formula & symmetry & functional & V/N [Å^3/atom] \\
\hline
orthorhombic Na4O24Ti11 & Cmcm & DFT-r2SCAN & 12 \\
monoclinic AgAs2CaFe & P2_1/c & DFT-HSE06 & 22 \\
HfSnSe4 & I-4 & DFT-PBEsol & 30 \\
orthorhombic KLaO4Tc & Cmcm & DFT-r2SCAN & 14 \\
monoclinic AsGeW & C2/m & r2SCAN+rVV10 & 17 \\
tetragonal GePb2SnTe4 & P4/mmm & r2SCAN+rVV10 & 32 \\
GdRhPd5Bi & P4/mmm & DFT-r2SCAN & 17 \\
trigonal GeSi & P3m1 & PET-OMAD-S (machine-learned potential) & 21 \\